6R-S₂Ta was studied in r2SCAN+rVV10, where its incompressibility equals 52 GPa.
F₁₃Sb₂ (P-1) was studied in r2SCAN+rVV10, where its average QTAIM charge of Sb equals 3.39 e and its average QTAIM charge of F equals -0.52 e.